## wurtzite AlN, defect pair of a substitutional B impurity at the Al site and a substitutional Sc impurity at the Al site
DFT-r2SCAN results
E(d = 4.37 Å) − E(nearest pair) for q = 0 (lowest found): 0.13 eV

## monoclinic ZrO2 [P21/c], defect pair of a substitutional Sr impurity at the Zr site and a substitutional Ta impurity at the Zr site
DFT-r2SCAN results
E(d = 4.56 Å) − E(nearest pair) for q = -1 (lowest found): 0.26 eV